Computed values

RuCu2Al (Pmmm) by PBEsol → average DOS within approximately ±0.2 eV of the Fermi level 0.356 states/eV per atom, mean Fermi speed 4.970 10⁵ m/s, Hill shear modulus 77.33 GPa, E_Hill 204.4 GPa, Drude ħω_p (rms average over x, y and z) 4.837 eV, mean ρ_0 × λ over crystal directions 13.23 10⁻¹⁶ Ω m²
MgCrRh2 (P4/mmm) by r²SCAN+SOC → average DOS within approximately ±0.2 eV of the Fermi level 0.739 states/eV per atom, maximum site-projected spin moment 2.696 μ_B, highest atom-resolved orbital moment m_L in absolute value 0.016 μ_B